Computed values

WC gives tetragonal MgTaIr2 intermetallic (space group P4/mmm, tetragonal) a density of states N(E) averaged over approximately EF ± 0.2 eV of 0.693 states/eV per atom and a Fermi velocity averaged over the Fermi surface of 4.181 10⁵ m/s.
DFT (r2SCAN) gives hexagonal TaWCuAl3 intermetallic (space group P63mc, hexagonal) an average volume per atom of 14 Å3/atom.
vdW-DF2 predicts that orthorhombic cesium rubidium magnesium iodide CsRbMgI4 (space group Cmcm, orthorhombic) has an average volume per atom of 47 Å3/atom.
DFT (r2SCAN) gives Pd8Bi2As (space group P4/mmm) a shear modulus G of 26.5 GPa, a modulus of elasticity of 74.9 GPa, a Poisson's ratio of 0.41, a calculated density of 11.9 g/cc, a bulk modulus (K) of 142 GPa and an A^U of 0.39.